DFT results

Q: What does r2SCAN+D3(BJ) give for a free-standing 2D crystal of monoclinic ZrSSe in P2/m, no. 10 (3L)?
A: The cleavage energy E$_{cl}$ is 0.4 J/m2.